Computed values

crystal  space group  theory  Eg (HSE06+SOC) [eV]  HSE06 spin-splitting energy ΔE at the VBM [meV]  HSE06 k-linear spin-splitting coefficient at the VBM [eV Å]  Rashba contribution to the spin texture at the valence band edge (HSE06) [%]  CBM spin splitting (HSE06) [meV]  linear spin-splitting coefficient at the conduction band minimum (HSE06) [eV Å]
MgZn2Te3  Cc  HSE06 with spin-orbit coupling  2.22  0.000  0.01  0.00  0.000  0.02